First-principles data

Y4NiSb (space group P21/m) was studied in r2SCAN, where its density of electronic states at εF equals 0.60 per eV per atom.

NiVO4 (space group C2/m) was studied in r2SCAN+U, where its density of electronic states at εF equals 0.17 per eV per atom.